Computed values

monoclinic CoGeO3(001) surface, 4.9 Å thick film by PBEsol+DMFT → maximum long-time d-shell magnetic moment in the paramagnetic phase 2.898 μB, largest unscreened (instantaneous) d-shell local moment 2.922 μB
LaMgPdAg (space group R3m) by r²SCAN → absolute value of the nuclear quadrupole coupling constant of magnesium 11.6 MHz, highest zero-field quadrupole resonance frequency of the Mg nuclei 3.48 MHz, Vzz at the Pd nucleus 7.91 ×10²¹ V/m², EFG asymmetry parameter η at the Pd site 0.00, absolute value of the nuclear quadrupole coupling constant of palladium 126 MHz, highest zero-field quadrupole resonance frequency of the Pd nuclei 37.9 MHz
Co4Fe2MnNb (space group I4/mmm) by r²SCAN → net magnetic moment μ 1.89 Bohr magnetons per atom
InMgPt2 (space group P4/mmm), in the unit cell of MgNi2In by PBEsol → electronic DOS in a window of about ±0.2 eV centered on the Fermi energy 0.384 states/eV per atom, average Fermi velocity 7.720 10⁵ m/s, unscreened plasma energy averaged over polarisation directions 7.624 eV, ħω_p,ab 7.370 eV, unscreened plasma frequency along c 8.107 eV, directionally averaged resistivity–mean free path product 8.165 10⁻¹⁶ Ω m²
Ag2InGaTe4 (space group I-4), (101) surface, ending in Ag over Te and Ag, from the bulk band edges by r²SCAN+rVV10 → surface electron affinity (EA) 4.40 eV
CoGa3Sr2 (space group P63/mmc) by r²SCAN → absolute value of the nuclear quadrupole coupling constant of cobalt 35.2 MHz, highest zero-field quadrupole resonance frequency of the Co nuclei 7.52 MHz, Vzz at the Ga nucleus -7.07 ×10²¹ V/m², EFG asymmetry parameter η at the Ga site 0.04, absolute value of the nuclear quadrupole coupling constant of gallium 29.2 MHz, highest zero-field quadrupole resonance frequency of the Ga nuclei 14.6 MHz
HfPtRuZn (space group F-43m) by HSE06 → calculated band gap including spin-orbit coupling 0.00 eV
GeKNO (space group Pca21) by r²SCAN → O 2p electron count per atom (filled states) 5.1, barycentre of the filled part of the O 2p band referenced to the valence band edge Ev -1.53 eV, N 2p electron count per atom (filled states) 4.4, barycentre of the filled part of the N 2p band referenced to the valence band edge Ev -2.85 eV
MgNdSi2 (space group I41/amd) by r²SCAN → imaginary part of the interband dielectric function at 3 eV 19, imaginary part of the interband dielectric function at 5 eV 7.9
Co2PdSe4 (space group Fd-3m) by r²SCAN → ħω_p (intraband, unscreened) 2.70 eV, lowest plasmon excitation energy 5.01 eV, total solar absorptance of an opaque surface 50 %, luminous transmittance of a 10 nm thick film 25 %, ⟨ε2^inter⟩ (800–2500 nm) 22
I4MoOTl (space group C2) by r²SCAN+U+rVV10 → mean Tl Bader volume 30.0 Å³, mean Mo Bader volume 13.5 Å³, mean O Bader volume 14.2 Å³, mean I Bader volume 41.8 Å³
InPt6Zr (space group P4/mmm) by r²SCAN → ε1 at 633 nm 4.2, ε2 at 633 nm 33
Cs3NpTe6Y2 (space group C2/m) by r²SCAN+rVV10 → net magnetic moment μ 0.00 Bohr magnetons per atom
Sb2Se3 (space group Fdd2), valence-band holes by r²SCAN with spin–orbit coupling (remark: The undoped crystal's own electrons and holes change the coefficient by 10 μV/K or more up to 10¹⁸ per cm³ at 300 K, up to 10¹⁹ at 600 K and up to 10²⁰ at 900 K, and the second set's often at heavier doping and lower temperature too. Those values, of which some even have their sign reversed, hang on the gap, and on giving electrons and holes the same relaxation time. r2SCAN usually makes a gap too narrow. HSE06 gives these bands a gap of 0.39 eV) → maximum S²σ/τ at 300 K for abs(S) ≥ 100 μV/K 9.1 ×10¹⁰ W/(m K² s)
CaMg5Sb4 (space group P-3m1) by r²SCAN and r²SCAN+rVV10 → clamped-ion dielectric permittivity ε(∞) 9.96, ε_ionic 9.93, RI 3.16, n_max − n_min 0.111, reflectance in the transparent region below the gap 0.269, electronic part of the polarisability (αel) 48.3 Å³ per formula unit
LaRhSi2Tl4 (space group P4/mmm) by HSE06 → bulk modulus B0 66 GPa